First-principles data

ZnMn2SnO6 (R3) by r²SCAN+U → highest phonon frequency 633 cm-1, mean phonon frequency 349 cm-1, Debye temperature of the mean phonon frequency 670 K, widest phonon gap 21 cm-1, zero point energy 64.9 meV/atom, isochoric specific heat at 298 K 0.496 J/(g K)